Simulation summary

crystal, method, effective mass enhancement from dynamical mean-field theory, Sommerfeld constant per formula unit calculated within DMFT [mJ/(mol K²)], instantaneous on-site magnetic moment m_inst (DMFT) [μ_B], long-time local moment from DMFT [μ_B], PM-state E_gap (DMFT) [eV], experimental value
rocksalt niobium mononitride, "PBEsol+DMFT at 600 K, paramagnetic", 1.11, 2.4, 1.59, 0.06, 0.0, "band gap 0 eV (δ, cubic, a metal, no gap); NbN (phase not stated): Sommerfeld coefficient 2.6 mJ/(mol K²) (low-temperature specific heat)"